Computed values

r2SCAN+rVV10 run on TlBiPo2 (R-3m) finished: unit-cell volume (hexagonal axes, Z = 3) = 439.1 Å³, volume per atom = 36.59 Å³
r2SCAN meta-GGA run on LaPt3Sb (I4mm) finished: unit-cell volume (10 atoms) = 210.1 Å³, volume per atom = 21.01 Å³
PBEsol+D3(BJ)+U run on SrZnO2 (R-3m) finished: conventional cell volume (hexagonal axes) = 212.1 Å³, number of formula units Z = 3
r2SCAN meta-GGA run on TaBeB2 (Pnma) finished: unit-cell volume = 142.1 Å³, number of formula units Z = 4
PET-OMAD-S (machine-learned potential) run on SnGe5SiC (Pm) finished: volume of the conventional unit cell (8 atoms) = 163.5 Å³, volume per atom = 20.43 Å³
DFT-LDA run on rock-salt GaAs finished: unit cell volume (8 atoms) = 146.4 Å³
r2SCAN meta-GGA run on Fe3CoAs4 (Pm) finished: volume of the unit cell (Z = 1) = 111.0 Å³, volume per atom = 13.88 Å³
DFT (PBEsol) run on L1₂-ordered Pt3Ag finished: volume of the unit cell (4 atoms) = 61.07 Å³
r2SCAN meta-GGA run on In7P3As3Sb (Imm2) finished: unit cell volume = 788.5 Å³, number of atoms in the cell = 28
DFT (PBEsol) run on C14 Fe2W (remark: doubtful) finished: unit cell volume = 141.2 Å³, number of atoms in the cell = 12
EAM (force field) run on W finished: unit-cell volume (2 atoms) = 31.70 Å³
DFT (PBEsol) run on Sc4LiAg3Se8 (I-4) finished: unit cell volume (32 atoms) = 666.6 Å³